Calculations on hexagonal AlNbMn (P63/mmc) with r²SCAN yield a unit cell volume of 94.09 Å³ and a number of formula units Z of 2. Calculations on Li2MgGe (P63/mmc) with GGA-PBE yield a cell volume (Z = 2) of 148.3 Å³ and a volume per atom of 18.54 Å³. Calculations on cubic YPo (Fm-3m) with r²SCAN yield a unit cell volume (8 atoms) of 254.4 Å³. Calculations on tetragonal InMg3 (I4/mmm) with r²SCAN yield a volume of the unit cell of 355.7 Å³, a number of atoms in the cell of 16 and a volume per atom of 22.23 Å³. Calculations on GeTe2 (P63mc) with r²SCAN+rVV10 yield a conventional cell volume of 163.3 Å³ and a number of atoms in the cell of 6. With r²SCAN, we obtain for orthorhombic CoLaGe2 (Cmcm) a volume of the conventional unit cell (Z = 4) of 310.4 Å³. With GGA-PBE, we obtain for awaruite (FeNi3) a conventional cell volume of 44.55 Å³, a number of formula units Z of 1 and a volume per atom of 11.14 Å³. Calculations on tetragonal MoWNbTa (P4mm) with HSE yield a unit cell volume of 66.28 Å³ and a number of formula units Z of 1. Calculations on monoclinic Nb5C4 (C2/m) with r²SCAN yield a conventional cell volume of 222.3 Å³ and a number of atoms in the cell of 18. Calculations on monoclinic Mo8WNb2 (C2/m) with r²SCAN yield a volume of the conventional unit cell (Z = 2) of 352.9 Å³ and a volume per atom of 16.04 Å³. Calculations on K2Te (Fm-3m) with PET-OMAD-S (machine-learned potential) yield a cell volume of 530.0 Å³ and a number of formula units Z of 4. Calculations on CaZrAs2Si2 (Imm2) with GGA-PBE yield a volume of the conventional unit cell of 249.5 Å³ and a number of atoms in the cell of 12. Calculations on Hf2Nb2C3 (C2/m) with r²SCAN yield a cell volume V (14 atoms) of 188.0 Å³ and a volume per atom of 13.43 Å³. With r²SCAN, we obtain for LiScSi2O6 (C2/c) a volume of the unit cell of 441.6 Å³ and a number of atoms in the cell of 40. With GGA-PBEsol, we obtain for tetragonal Pd2BaPAs (P4mm) a unit cell volume (5 atoms) of 103.9 Å³ and a volume per atom of 20.78 Å³. With vdW-DF-cx, we obtain for CrCu2Pd (P4/mmm) a conventional cell volume of 52.15 Å³ and a number of formula units Z of 1. With GGA-PBE, we obtain for monoclinic Al2Ga3PSb2As2 (Cm) a volume of the conventional unit cell (20 atoms) of 508.8 Å³. Calculations on orthorhombic Ga2Cu3Ca (Cmcm) with r²SCAN yield a unit-cell volume of 399.6 Å³ and a number of atoms in the cell of 24. Calculations on Zn3InGaO6 (R3m) with HSE yield a volume of the unit cell (hexagonal axes) of 389.1 Å³, a number of atoms in the cell of 33 and a volume per atom of 11.79 Å³. Calculations on monoclinic Ga8Te5Se2S (Pm) with PET-OMAD-S+D3(BJ) (machine-learned potential) yield a unit cell volume of 413.8 Å³ and a number of formula units Z of 1. With r²SCAN+rVV10, we obtain for C6H8O2 (C2/m) a cell volume of 493.4 Å³ and a number of atoms in the cell of 64. Calculations on tetragonal MoCu2Se4 (P-42m) with r²SCAN+rVV10 yield a unit cell volume of 165.6 Å³, a number of atoms in the cell of 7 and a volume per atom of 23.66 Å³. Calculations on cubic LaLiTe2 (Fm-3m) with GGA-PBE yield a cell volume (Z = 4) of 464.2 Å³ and a volume per atom of 29.01 Å³. Calculations on monoclinic PtNi2Co3 (C2) with r²SCAN yield a volume of the unit cell (Z = 4) of 277.7 Å³. Calculations on monoclinic KGeF2Cl (P21/m) with r²SCAN yield a cell volume of 222.5 Å³ and a number of atoms in the cell of 10. Calculations on cubic Hf2PbBaO6 (Fm-3m) with SevenNet-l3i5 (machine-learned potential) yield a cell volume of 584.5 Å³ and a number of atoms in the cell of 40. With r²SCAN, we obtain for ScRh2Sn2 (P-3m1) a cell volume V (5 atoms) of 95.80 Å³. With HISS, we obtain for MgZrIrMn (F-43m) a conventional cell volume of 274.2 Å³, a number of formula units Z of 4 and a volume per atom of 17.14 Å³. Calculations on trigonal NaGeBiTe3 (P3m1) with HSE yield a unit cell volume of 185.1 Å³ and a number of atoms in the cell of 6. With r²SCAN, we obtain for cubic InPd (Pm-3m) a cell volume of 35.03 Å³, a number of atoms in the cell of 2 and a volume per atom of 17.51 Å³. Calculations on monoclinic BiSbSeTe2 (Cm) with PET-OMat-S+D3(BJ) (machine-learned potential) yield a conventional cell volume of 932.7 Å³, a number of atoms in the cell of 30 and a volume per atom of 31.09 Å³. Calculations on beta-MoSi2 with r²SCAN+SOC yield a conventional cell volume of 119.7 Å³ and a number of atoms in the cell of 9.